Computed values

Eliashberg theory (on r2SCAN's linear response, with PBEsol's spin-orbit correction) gives Pt3Te2 (C2/m) (spin-orbit: if heavy) a superconducting temperature by isotropic Eliashberg theory of 0.0 K, a superconducting temperature by anisotropic Eliashberg theory in r2SCAN, with any correction for spin-orbit coupling of 0.1 K, an electron-phonon coupling λ of 0.37, a logarithmic mean energy of the phonons that couple in r2SCAN, with any correction for spin-orbit coupling of 8.3 meV, a Sommerfeld coefficient γ in r2SCAN, with any correction for spin-orbit coupling of 6.33 mJ/(mol K²) and a product of λ and the phonons' mean square energy in r2SCAN, with any correction for spin-orbit coupling of 46 meV².
isotropic Eliashberg theory in r2SCAN predicts that tetragonal Zr2Nb4Pb (I4/mmm) has a superconducting temperature by isotropic Eliashberg theory of 7.1 K.
isotropic Eliashberg theory in r2SCAN gives tetragonal Zr2Nb2Zn (I4/mmm) (spin-orbit: if heavy) a superconducting temperature by isotropic Eliashberg theory of 9.5 K.